Calculated properties

Calculations on cubic Fe2IrGe (space group F-43m, no. 216) with r²SCAN yield a magnetic moment per formula unit of 5.58 μB.

Calculations on Ta3SeI4Br3 (space group P3m1) with r2SCAN+rVV10 yield a magnetic moment per formula unit of 0.00 μB.

Calculations on cubic Cr3Te4 (space group Pm-3m, no. 221) with r²SCAN yield a magnetic moment per formula unit of 10.00 μB.

With r²SCAN, we obtain for orthorhombic NaEuAu2 (space group Amm2, no. 38) a magnetic moment per formula unit of 7.17 μB.

Calculations on orthorhombic SrGa2Se4 (space group Fddd, no. 70) with r²SCAN yield a magnetic moment per formula unit of 0.00 μB.

Calculations on cubic TaCo4Rh (space group F-43m, no. 216) with r²SCAN yield a magnetic moment per formula unit of 7.21 μB.

With vdW-DF-cx, we obtain for YbAs (space group Fm-3m) a magnetic moment per formula unit of 0.00 μB.

Calculations on orthorhombic PdGeS (space group Pca2_1, no. 29) with r2SCAN+rVV10 yield a magnetic moment per formula unit of 0.00 μB.

Calculations on cubic Co7Ge (space group Fm-3m, no. 225) with GGA-PBEsol yield a magnetic moment per formula unit of 9.84 μB.

Calculations on hexagonal MnHfO3 (space group P6_3cm, no. 185) with r2SCAN+U (remark: the magnetic order is undecided) yield a magnetic moment per formula unit of 1.67 μB.

Calculations on tetragonal Cu2Hg2AsI3 (space group P-4m2, no. 115) with r²SCAN yield a magnetic moment per formula unit of 0.00 μB.

With r²SCAN, we obtain for hexagonal YScNi (space group P-62m, no. 189) a magnetic moment per formula unit of 0.00 μB.

Calculations on monoclinic CuMnO2 (space group C2/m, no. 12) with GGA-PBEsol (remark: in its own antiferromagnetic order) yield a magnetic moment per formula unit of 0.00 μB.

With r²SCAN, we obtain for orthorhombic NbVO4 (space group Pmn2_1, no. 31) (remark: another spin order may be lower) a magnetic moment per formula unit of 2.00 μB.

Calculations on Ba3GeSi2O9 (space group C2/c) with r2SCAN+rVV10 yield a magnetic moment per formula unit of 0.00 μB.

With GGA-PBEsol, we obtain for cubic ZrNbFe4 (space group F-43m, no. 216) (remark: doubtful) a magnetic moment per formula unit of 5.13 μB.